CuMg14AlO16 (copper magnesium aluminum oxide) (space group P4/mmm, no. 123), p-type transport by HSE06 + SOC → Seebeck coefficient S at T = 900 K and doping concentration 1e+18 cm⁻³ 734 μV K⁻¹, Seebeck coefficient S at T = 900 K and doping concentration 1e+19 cm⁻³ 535 μV K⁻¹, Seebeck coefficient S at T = 900 K and doping concentration 1e+20 cm⁻³ 335 μV K⁻¹, Seebeck coefficient S at T = 900 K and doping concentration 1e+21 cm⁻³ 125 μV K⁻¹
Hg3BeSe4 (mercury beryllium selenide) (space group I-42m, no. 121), CB electrons by r2SCAN + SOC (remark: The undoped crystal's own electrons and holes change the coefficient by 10 μV/K or more up to 10¹⁸ per cm³ at 600 K and up to 10¹⁸ at 900 K, and the second set's often at heavier doping and lower temperature too. Those values hang on the gap, and on giving electrons and holes the same relaxation time. r2SCAN usually makes a gap too narrow. HSE06 gives these bands a gap of 0.71 eV) → Seebeck coefficient S at T = 900 K and doping concentration 1e+18 cm⁻³ -140 μV K⁻¹, Seebeck coefficient S at T = 900 K and doping concentration 1e+19 cm⁻³ -124 μV K⁻¹
Sr2CaTe3 (strontium calcium telluride) (space group P-3m1, no. 164), CB electrons by r2SCAN + SOC → Seebeck coefficient S at T = 900 K and doping concentration 1e+18 cm⁻³ -628 μV K⁻¹, Seebeck coefficient S at T = 900 K and doping concentration 1e+19 cm⁻³ -430 μV K⁻¹, Seebeck coefficient S at T = 900 K and doping concentration 1e+20 cm⁻³ -237 μV K⁻¹, Seebeck coefficient S at T = 900 K and doping concentration 1e+21 cm⁻³ -80 μV K⁻¹
RhGa3 (space group P42/mnm), holes by r2SCAN + SOC (remark: The undoped crystal's own electrons and holes change the coefficient by 10 μV/K or more up to 10²¹ per cm³ at 300 K, up to 10²¹ at 600 K and up to 10²¹ at 900 K, and the second set's often at heavier doping and lower temperature too. Those values, of which some even have their sign reversed, hang on the overlap, and on giving electrons and holes the same relaxation time. HSE06 gives these bands no gap) → Seebeck coefficient S at T = 900 K and doping concentration 1e+18 cm⁻³ -11 μV K⁻¹, Seebeck coefficient S at T = 900 K and doping concentration 1e+19 cm⁻³ -11 μV K⁻¹, Seebeck coefficient S at T = 900 K and doping concentration 1e+20 cm⁻³ -8 μV K⁻¹, Seebeck coefficient S at T = 900 K and doping concentration 1e+21 cm⁻³ 6 μV K⁻¹
YNbN2 (yttrium niobium nitride) (space group P6_3/mmc, no. 194), CB electrons by HSE06 + SOC → Seebeck coefficient S at T = 900 K and doping concentration 1e+19 cm⁻³ -234 μV K⁻¹, Seebeck coefficient S at T = 900 K and doping concentration 1e+20 cm⁻³ -229 μV K⁻¹, Seebeck coefficient S at T = 900 K and doping concentration 1e+21 cm⁻³ -106 μV K⁻¹
La2CuSbS5 (space group Ima2), electrons by HSE06 + SOC → Seebeck coefficient S at T = 900 K and doping concentration 1e+18 cm⁻³ -699 μV K⁻¹, Seebeck coefficient S at T = 900 K and doping concentration 1e+19 cm⁻³ -501 μV K⁻¹, Seebeck coefficient S at T = 900 K and doping concentration 1e+20 cm⁻³ -303 μV K⁻¹, Seebeck coefficient S at T = 900 K and doping concentration 1e+21 cm⁻³ -109 μV K⁻¹
BaAgBi intermetallic (space group P6_3/mmc, no. 194), p-type transport by r2SCAN + SOC (remark: The undoped crystal's own electrons and holes change the coefficient by 10 μV/K or more up to 10¹⁹ per cm³ at 300 K, up to 10¹⁹ at 600 K and up to 10²⁰ at 900 K, and the second set's often at heavier doping and lower temperature too. Those values, of which some even have their sign reversed, hang on the overlap, and on giving electrons and holes the same relaxation time. r2SCAN can close a real gap) → Seebeck coefficient S at T = 900 K and doping concentration 1e+18 cm⁻³ -52 μV K⁻¹, Seebeck coefficient S at T = 900 K and doping concentration 1e+19 cm⁻³ -36 μV K⁻¹, Seebeck coefficient S at T = 900 K and doping concentration 1e+20 cm⁻³ 66 μV K⁻¹
Ca2MgO3 (calcium magnesium oxide) (space group Immm, no. 71), CB electrons by r2SCAN + SOC → Seebeck coefficient S at T = 900 K and doping concentration 1e+18 cm⁻³ -667 μV K⁻¹, Seebeck coefficient S at T = 900 K and doping concentration 1e+19 cm⁻³ -470 μV K⁻¹, Seebeck coefficient S at T = 900 K and doping concentration 1e+20 cm⁻³ -281 μV K⁻¹, Seebeck coefficient S at T = 900 K and doping concentration 1e+21 cm⁻³ -124 μV K⁻¹